Calculated properties

At the PET-MAD, by thermodynamic integration level, Ba3Sc2MoO9 (P-3m1) shows a Tm (universal MLIP) of 1863 K, a heat of fusion by a universal potential of 320 kJ/mol and a ΔV_fus/V from a universal MLIP of 34.7 %.

At the PBEsol level, Bi2O2Te (Fmmm) shows an orientation-averaged linear thermal expansion coefficient αL(300 K) of 17.51 ppm/°C, a heat-capacity-weighted average of the mode Grüneisen parameters at 300 K of 2.163, a Cp(300 K) of 117.90 J/(mol K) and a S(298.15 K) of 180.65 J/(mol K).

According to r2SCAN, Pt₂CuB₂ (I4/mmm) has an energy above the hull (EAH) of 46 meV per atom, a cohesive energy of 5.68 eV atom⁻¹, a density of states at the Fermi energy of 0.18 per eV per atom, a Sommerfeld constant without mass enhancement of 2.15 mJ/(mol K²), a ρ of 13.74 g/cc and a formation energy per atom including spin-orbit coupling of -0.147 eV atom⁻¹.

According to r2SCAN, Au6Zn7 (R-3m) has an energy above the hull (EAH) of 85 meV per atom, a cohesive energy of 2.51 eV atom⁻¹, a density of states at the Fermi energy of 0.24 per eV per atom, a Sommerfeld constant without mass enhancement of 7.3 mJ/(mol K²), a ρ of 13.41 g/cc and a formation energy per atom including spin-orbit coupling of -0.141 eV atom⁻¹.

At the r2SCAN level, Cu₆Sn₅ with platinum occupying 2 out of 12 copper sites and lead occupying 2 out of 10 tin sites shows a relative volume of formation of -5.56 %, an enthalpy of formation of -0.121 eV/atom and an energy above the convex hull of competing phases of 0.039 eV/atom.

At the PBEsol+DMFT level, CuNiSnSe4 (Imma) shows a coefficient of the T-linear term in the electronic heat capacity of 8.176 mJ/(mol K²).

According to r2SCAN, Na₂CeAu₂Se₄ (C2/m) has an energy above the hull (EAH) of 81 meV per atom, a cohesive energy of 3.64 eV atom⁻¹, a density of states at the Fermi energy of 0.64 per eV per atom, a Sommerfeld constant without mass enhancement of 13.68 mJ/(mol K²), a ρ of 6.80 g/cc and a formation energy per atom including spin-orbit coupling of -1.072 eV atom⁻¹.

At the r2SCAN level, Na₂PtH₆ (Fm3̄m) shows a constant-volume heat capacity at 50 K of 32.4 J/(mol K), a constant-volume heat capacity at 100 K of 62.1 J/(mol K), a constant-volume heat capacity at 200 K of 90.9 J/(mol K), a constant-volume heat capacity at 298 K of 113.4 J/(mol K), a constant-volume heat capacity at 600 K of 160.2 J/(mol K) and a constant-volume heat capacity at 1000 K of 190.8 J/(mol K).

According to r2SCAN, YFeGa (C2/m) has an energy above the hull (EAH) of 243 meV per atom, a cohesive energy of 4.14 eV atom⁻¹, a density of states at the Fermi energy of 0.59 per eV per atom, a Sommerfeld constant without mass enhancement of 4.17 mJ/(mol K²) and a ρ of 6.11 g/cc.

At the PBEsol+DMFT level, Hf₃FeIr₂ (P4/mmm) (-1.2% (001) biaxial strain) shows a coefficient of the T-linear term in the electronic heat capacity of 24.570 mJ/(mol K²).

According to PBEsol+DMFT, TaNbSe2S2 (Pm) (2 + 2 superlattice) has a coefficient of the T-linear term in the electronic heat capacity of 8.634 mJ/(mol K²).

According to PBEsol+DMFT, Nb₄W₂CoNi (R3̄m) (-1% (0001) biaxial strain) (remark: doubtful: differences from other cells or methods may come from unequal k-meshes, smearings or other settings) has a coefficient of the T-linear term in the electronic heat capacity of 30.688 mJ/(mol K²).

At the r2SCAN level, ordered Ni₃Ga₀.₅Al₁.₅ (P2₁/m) shows an energy above the hull (EAH) of 38 meV per atom, a cohesive energy of 4.65 eV atom⁻¹, a density of states at the Fermi energy of 0.53 per eV per atom, a Sommerfeld constant without mass enhancement of 6.20 mJ/(mol K²) and a ρ of 7.28 g/cc.

At the r2SCAN level, TiCrSi (P-62m) shows an energy above the hull (EAH) of 1 meV per atom, a cohesive energy of 4.83 eV atom⁻¹, a density of states at the Fermi energy of 0.32 per eV per atom, a Sommerfeld constant without mass enhancement of 2.28 mJ/(mol K²) and a ρ of 5.11 g/cc.

According to r2SCAN, CaZnSi₂N₄ (I4̄) has a constant-volume heat capacity at 50 K of 15.2 J/(mol K), a constant-volume heat capacity at 100 K of 44.8 J/(mol K), a constant-volume heat capacity at 200 K of 95.2 J/(mol K), a constant-volume heat capacity at 298 K of 129.6 J/(mol K), a constant-volume heat capacity at 600 K of 174.4 J/(mol K) and a constant-volume heat capacity at 1000 K of 189.6 J/(mol K).

According to r2SCAN, SrPt₂O₆ (P3̄1m) has a 50 K vibrational entropy of 19.8 J/(mol K), a 100 K vibrational entropy of 56.7 J/(mol K), a 200 K vibrational entropy of 128.7 J/(mol K), a 298 K vibrational entropy of 189.9 J/(mol K), a 600 K vibrational entropy of 324.9 J/(mol K) and a 1000 K vibrational entropy of 433.8 J/(mol K).